DFT results

According to r2SCAN+rVV10, Hg3TaF6 [P-31m] has a cell volume V of 163.9 Å³ and a number of atoms in the cell of 10.
At the HSE06+D3 level, Kr [Fm-3m] shows a cell volume V of 225.6 Å³ and a number of atoms in the cell of 4.
According to PET-MAD-S 1.6 (machine-learned potential), In2Ga2AlSb5 [R3m] has a conventional cell volume (hexagonal axes) of 944.0 Å³ and a number of formula units Z of 3.
According to PBEsol, zinc-blende SnTe has a unit cell volume of 355.9 Å³ and a number of formula units Z of 4.